1. Pd2Sr2Ge (Fdd2): r2SCAN meta-GGA bulk resistivity times mean free path along the axis where the product is largest 301 ×10⁻¹⁶ Ω m²
2. TlCaSbBr2F4 (C2): r2SCAN meta-GGA (remark: without LO-TO splitting) highest Γ-point phonon frequency 393 cm^-1